| formula | symmetry | functional | result |
|---|---|---|---|
| zinc-blende CdSe | F-43m | PBE+U | cell volume V 238.6 Å³; number of formula units Z 4 |
| Ga2AlPAs2 | Imm2 | PBE | cell volume V 272.5 Å³; number of formula units Z 2; volume per atom 22.70 Å³ |
| orthorhombic Au<sub>7</sub>Cu<sub>2</sub>In<sub>2</sub> | Immm | MACE-MPA-0 (machine-learned potential) | cell volume V 407.3 Å³; number of formula units Z 2 |
| monoclinic Cs<sub>2</sub>RbAuC<sub>4</sub>N<sub>4</sub> | Cc | HSE06 | cell volume V (48 atoms) 1222 Å³ |